{"formula": "CdS", "sg": "P42/mnm", "xc": "PET-OMat-S (machine-learned potential)", "volume of the unit cell (Z = 4) [Å³]": 219.9}
{"formula": "SrWP2", "sg": "P31m", "xc": "r2SCAN+rVV10", "unit cell volume (Z = 3) [Å³]": 246.5}
{"formula": "rhombohedral Ta2Co3NiSi6", "sg": "R3m, no. 160", "xc": "r2SCAN", "cell volume V (hexagonal axes) [Å³]": 497.0, "number of atoms in the cell": 36}
{"formula": "Ir4NiCu", "sg": "P3m1", "xc": "PBEsol", "cell volume (6 atoms) [Å³]": 79.51, "volume per atom [Å³]": 13.25}
{"formula": "orthorhombic Mg5SSe4", "sg": "Imm2, no. 44", "xc": "PET-MAD-S 1.6 (machine-learned potential)", "cell volume [Å³]": 512.2, "number of formula units Z": 2}
{"formula": "orthorhombic AuInClBr", "sg": "Amm2, no. 38", "xc": "optB88-vdW", "volume of the conventional unit cell [Å³]": 206.5, "number of formula units Z": 2, "volume per atom [Å³]": 25.82}
{"formula": "Sr2CuZn4Ge3", "sg": "P-4m2", "xc": "r2SCAN", "unit cell volume [Å³]": 195.2, "number of formula units Z": 1, "volume per atom [Å³]": 19.52}
{"formula": "monoclinic Rh2SiSe3", "sg": "Pm, no. 6", "xc": "r2SCAN+rVV10", "conventional cell volume (6 atoms) [Å³]": 107.5}
{"formula": "monoclinic Ba3Pt3Al2ZnIn3", "sg": "Cm, no. 8", "xc": "PBEsol", "unit cell volume [Å³]": 621.8, "number of atoms in the cell": 24}
{"formula": "orthorhombic NiSiSe", "sg": "Pca2_1, no. 29", "xc": "r2SCAN", "volume of the unit cell (Z = 4) [Å³]": 184.6}
{"formula": "scheelite-type SrMoO4", "sg": "I41/a", "xc": "r2SCAN+rVV10", "unit cell volume [Å³]": 344.8, "number of atoms in the cell": 24, "volume per atom [Å³]": 14.37}
{"formula": "rhombohedral BiAlO3", "sg": "R3c, no. 161", "xc": "PBEsol", "unit cell volume (hexagonal axes, 30 atoms) [Å³]": 329.9}
{"formula": "BaSrTi2O6", "sg": "Pmm2", "xc": "rigid-ion Morse (force field)", "remark": "doubtful", "unit-cell volume (10 atoms) [Å³]": 124.5, "volume per atom [Å³]": 12.45}
{"formula": "trigonal SnZn3O4", "sg": "P3m1, no. 156", "xc": "PBE", "cell volume (Z = 1) [Å³]": 111.3, "volume per atom [Å³]": 13.92}
{"formula": "cubic ZrIrCoAl", "sg": "F-43m, no. 216", "xc": "HISS", "conventional cell volume (16 atoms) [Å³]": 242.6, "volume per atom [Å³]": 15.16}
{"formula": "monoclinic W4BC", "sg": "P2/c, no. 13", "xc": "PBEsol", "cell volume V (12 atoms) [Å³]": 151.3}